Simulation summary

Task: estimate the r2SCAN+rVV10 result for S₄Sc₅Se (#166).
Answer: unit cell volume (hexagonal axes) 540.6 Å³ and number of formula units Z 3

Q: What does PBEsol give for Na4ICl3 (Pm-3m)?
A: The cell volume (8 atoms) is 202.5 Å³.

Q: What does MACE-MPA-0 (machine-learned potential) give for HfO₄Si (#141)?
A: The unit cell volume (Z = 4) is 264.1 Å³ and the volume per atom is 11.00 Å³.

Task: estimate the r2SCAN+rVV10 result for Sr12Al14O33 (I-4).
Answer: cell volume (Z = 2) 1854 Å³

Q: What does PBE give for Mg₄SeTe₇Zn₄ (#6)?
A: The cell volume V is 498.5 Å³, the number of atoms in the cell is 16 and the volume per atom is 31.15 Å³.

Q: What does r2SCAN+rVV10+SOC give for Hf₂Se₆Sn (#162)?
A: The unit cell volume is 233.3 Å³ and the number of atoms in the cell is 9.

Task: estimate the r2SCAN+rVV10 result for TlTe2 (C2/c).
Answer: unit cell volume 882.5 Å³ and number of atoms in the cell 24

Q: What does r2SCAN give for Sr3LuScO6 (Cmcm)?
A: The volume of the unit cell (Z = 4) is 688.6 Å³.

Task: estimate the PET-OMat-S (machine-learned potential) result for Cu₂Pd₂Sn (#12).
Answer: unit-cell volume (10 atoms) 151.5 Å³

Task: estimate the HSE06 result for AlAuO₂ (#33).
Answer: cell volume (16 atoms) 222.8 Å³

Q: What does HSE06 give for LaRhAl4Si2 (P4/mmm)?
A: The unit-cell volume (Z = 1) is 144.2 Å³ and the volume per atom is 18.02 Å³.

Q: What does PET-OMat-S (machine-learned potential) give for cubic BAs (F-43m)?
A: The conventional cell volume is 111.9 Å³ and the number of formula units Z is 4.